Calculated properties

compound & symmetry & system & functional & frequency ω at which the normalized cumulative κ$_{L}$ reaches 50% [1/cm] & frequency ω at which the normalized cumulative κ$_{L}$ reaches 90% [1/cm] \\
\hline
InYBr$_{6}$ & C2, #5 & at a temperature of 300 K & r²SCAN+rVV10 & 24 & 66 \\